Calculations on AgCuBr6 (space group R-3, rhombohedral) with PBEsol+DMFT yield a largest lasting moment of a d shell in the paramagnet of 0.007 μB, a largest instantaneous moment of a d shell of 0.267 μB and a mass enhancement of the quasiparticles of 1.000.
With PBEsol+DMFT, we obtain for Ca2CuF8 (space group C2/m, monoclinic) (+2% biaxial strain in the (010) plane) a largest lasting moment of a d shell in the paramagnet of 0.872 μB, a largest instantaneous moment of a d shell of 1.282 μB and a mass enhancement of the quasiparticles of 3.268.
With PBEsol+DMFT, we obtain for Pt7Ni4 (space group P-1, triclinic) (+2% biaxial strain in the (010) plane) a largest lasting moment of a d shell in the paramagnet of 0.427 μB, a largest instantaneous moment of a d shell of 1.060 μB and a mass enhancement of the quasiparticles of 1.662.
Calculations on CrRh4CuGa2 (space group P4/mmm, tetragonal) with PBEsol+DMFT yield a largest lasting moment of a d shell in the paramagnet of 3.003 μB and a largest instantaneous moment of a d shell of 3.327 μB.
With PBEsol+DMFT, we obtain for MnCrSi2 (space group P21) a largest lasting moment of a d shell in the paramagnet of 0.840 μB, a largest instantaneous moment of a d shell of 2.067 μB and a mass enhancement of the quasiparticles of 1.877.
With PBEsol+DMFT, we obtain for ScAgNiGa (space group P63mc) a largest lasting moment of a d shell in the paramagnet of 0.034 μB, a largest instantaneous moment of a d shell of 0.997 μB and a mass enhancement of the quasiparticles of 1.081.
With PBEsol+DMFT, we obtain for L12 TiAl3 (space group Pm-3m, cubic) a largest lasting moment of a d shell in the paramagnet of 0.165 μB, a largest instantaneous moment of a d shell of 1.656 μB and a mass enhancement of the quasiparticles of 1.128.
Calculations on Ni2SiO4 (space group Fd-3m) (-1.5% biaxial strain in the (111) plane) with PBEsol+DMFT yield a largest lasting moment of a d shell in the paramagnet of 1.874 μB and a largest instantaneous moment of a d shell of 1.907 μB.
With PBEsol+DMFT, we obtain for MgMoCu2 (space group P4/mmm, tetragonal) a largest lasting moment of a d shell in the paramagnet of 0.132 μB, a largest instantaneous moment of a d shell of 1.780 μB and a mass enhancement of the quasiparticles of 1.088.
Calculations on CoCuF4 (space group P-421m, tetragonal) (2 + 2 superlattice) with PBEsol+DMFT yield a largest lasting moment of a d shell in the paramagnet of 2.909 μB and a largest instantaneous moment of a d shell of 2.924 μB.
With PBEsol+DMFT, we obtain for Y5NiTe4 (space group I4/m, tetragonal) a largest lasting moment of a d shell in the paramagnet of 0.026 μB, a largest instantaneous moment of a d shell of 1.033 μB and a mass enhancement of the quasiparticles of 1.016.
Calculations on NiTlSe (space group C2/m, monoclinic) (on the lattice of PtTlSe) with PBEsol+DMFT yield a largest lasting moment of a d shell in the paramagnet of 0.107 μB, a largest instantaneous moment of a d shell of 0.996 μB and a mass enhancement of the quasiparticles of 1.324.
Calculations on HfSc3Co2 (space group Fmm2, orthorhombic) with PBEsol+DMFT yield a largest lasting moment of a d shell in the paramagnet of 0.079 μB, a largest instantaneous moment of a d shell of 1.412 μB and a mass enhancement of the quasiparticles of 1.051.
With PBEsol+DMFT, we obtain for RuIr8 (space group I4/mmm, tetragonal) (-3% uniaxial strain along [100]) a largest lasting moment of a d shell in the paramagnet of 0.090 μB, a largest instantaneous moment of a d shell of 1.564 μB and a mass enhancement of the quasiparticles of 1.026.
With PBEsol+DMFT, we obtain for SrCu2O3 (space group Cmmm, orthorhombic) (at 5 GPa) a largest lasting moment of a d shell in the paramagnet of 0.782 μB and a largest instantaneous moment of a d shell of 0.916 μB.
Calculations on ordered Ta0.5Nb0.5CoGe (space group P-4m2, tetragonal) with PBEsol+DMFT yield a largest lasting moment of a d shell in the paramagnet of 0.037 μB and a largest instantaneous moment of a d shell of 1.716 μB.
Calculations on Mn3CuAl4 (space group Pmmm, orthorhombic) (-1.2% biaxial strain in the (001) plane) with PBEsol+DMFT yield a largest lasting moment of a d shell in the paramagnet of 1.942 μB, a largest instantaneous moment of a d shell of 2.546 μB and a mass enhancement of the quasiparticles of 3.538.
Calculations on ReCoB2 (space group Amm2, orthorhombic) with PBEsol+DMFT yield a largest lasting moment of a d shell in the paramagnet of 0.159 μB, a largest instantaneous moment of a d shell of 1.415 μB and a mass enhancement of the quasiparticles of 1.205.
Calculations on RuPdNi2B2 (space group Fmm2, orthorhombic) with PBEsol+DMFT yield a largest lasting moment of a d shell in the paramagnet of 0.162 μB, a largest instantaneous moment of a d shell of 1.528 μB and a mass enhancement of the quasiparticles of 1.336.
Calculations on Cu3VSe2Te2 (space group Cmm2, orthorhombic) with PBEsol+DMFT yield a largest lasting moment of a d shell in the paramagnet of 0.046 μB and a largest instantaneous moment of a d shell of 1.828 μB.
With PBEsol+DMFT, we obtain for NiTa2Cl12 (space group P-1, triclinic) (-3.6% uniaxial strain along [100]) a largest lasting moment of a d shell in the paramagnet of 1.862 μB and a largest instantaneous moment of a d shell of 1.902 μB.
With PBEsol+DMFT, we obtain for Cd2MnS3 (space group P63mc, hexagonal) (+3% biaxial strain in the (11-20) plane, other dimensions held) (remark: not the ground state) a largest lasting moment of a d shell in the paramagnet of 4.838 μB and a largest instantaneous moment of a d shell of 4.855 μB.
Calculations on a neutral Ti vacancy (next to 4 C and 2 N) in Hf3Ti2C2N3 (space group Imm2) (50-atom cell) with PBEsol+DMFT yield a largest lasting moment of a d shell in the paramagnet of 0.082 μB and a largest instantaneous moment of a d shell of 1.455 μB.
With PBEsol+DMFT, we obtain for CoPd2Ni2 (space group I4mm, tetragonal) a largest lasting moment of a d shell in the paramagnet of 1.634 μB and a largest instantaneous moment of a d shell of 1.899 μB.